Simulation summary

r²SCAN+rVV10 predicts that C2H10CeCl3O3 in P-1 has a 2p-projected electron count per C site in the occupied bands of 3.0, a C 2p-band center vs. VBM (occupied states) of -6.72 eV, a 2p-projected electron count per O site in the occupied bands of 4.6, an O 2p-band center vs. VBM (occupied states) of -6.21 eV, a 3p-projected electron count per Cl site in the occupied bands of 5.5 and a Cl 3p-band center vs. VBM (occupied states) of -3.62 eV.
r²SCAN predicts that Au2IrZn3 in Cmmm has a 5d-projected electron count per Ir site in the occupied bands of 8.5, a DOS-weighted average of E − E_F over occupied Ir 5d states of -2.60 eV, a 5d-projected electron count per Au site in the occupied bands of 9.8, a DOS-weighted average of E − E_F over occupied Au 5d states of -5.27 eV, a 3d-projected electron count per Zn site in the occupied bands of 10 and a DOS-weighted average of E − E_F over occupied Zn 3d states of -7.68 eV.